{"compound": "HfNF", "space_group": "P21/c", "method": "r²SCAN", "cell volume (Z = 4) [Å³]": 148.7}
{"compound": "hexagonal Cs3OAt", "space_group": "P6_3/mmc", "method": "r2SCAN+rVV10", "cell volume (10 atoms) [Å³]": 403.2}
{"compound": "tetragonal Mg3Sc4Zr", "space_group": "P4/mmm", "method": "PET-OMat-S (machine-learned potential)", "cell volume [Å³]": 189.2, "number of atoms in the cell": 8}
{"compound": "orthorhombic BiPaCl8", "space_group": "Pnma", "method": "rev-vdW-DF2", "cell volume (Z = 4) [Å³]": 1296}
{"compound": "monoclinic Sc8FeCu2", "space_group": "C2/m", "method": "revTPSS", "cell volume (Z = 2) [Å³]": 428.6}
{"compound": "monoclinic AgSbOSe", "space_group": "P2_1", "method": "r²SCAN", "cell volume (Z = 4) [Å³]": 362.4, "volume per atom [Å³]": 22.65}
{"compound": "cubic PbTiO3", "space_group": "Pm-3m", "method": "PBEsol+U", "cell volume (Z = 1) [Å³]": 61.12, "volume per atom [Å³]": 12.22}
{"compound": "trigonal Ir4S3OCl4", "space_group": "P3m1", "method": "r2SCAN+D3(BJ)", "cell volume (Z = 1) [Å³]": 223.1, "volume per atom [Å³]": 18.59}
{"compound": "tetragonal BiOCl", "space_group": "P4/nmm", "method": "r2SCANh", "cell volume (6 atoms) [Å³]": 114.2, "volume per atom [Å³]": 19.04}
{"compound": "TiSiO4", "space_group": "Cmmm", "method": "PW91", "cell volume [Å³]": 112.6, "number of atoms in the cell": 12, "volume per atom [Å³]": 9.379}
{"compound": "orthorhombic MgCd3Se2S2", "space_group": "Cmm2", "method": "r²SCAN", "cell volume [Å³]": 421.9, "number of formula units Z": 2}
{"compound": "rhombohedral NaLiNb2O6", "space_group": "R3", "method": "SevenNet-0 (machine-learned potential)", "cell volume (hexagonal axes) [Å³]": 376.7, "number of formula units Z": 3, "volume per atom [Å³]": 12.56}
{"compound": "hexagonal InGaSe3", "space_group": "P6_3/mmc", "method": "PBEsol", "cell volume [Å³]": 246.9, "number of atoms in the cell": 10}
{"compound": "cubic TaCr", "space_group": "Pm-3m", "method": "r²SCAN", "cell volume [Å³]": 29.78, "number of atoms in the cell": 2, "volume per atom [Å³]": 14.89}
{"compound": "monoclinic Nb2InO6", "space_group": "C2/m", "method": "r²SCAN", "cell volume (Z = 2) [Å³]": 243.4}
{"compound": "zinc-blende ZnS", "space_group": "F-43m", "method": "PET-OMat-S (machine-learned potential)", "cell volume (Z = 4) [Å³]": 161.6}